Computed values

1. boron monoselenide (BSe), 2D sheet, two layers, turned 180°, Se over B: r²SCAN+rVV10 binding energy of the two layers 0.266 J/m²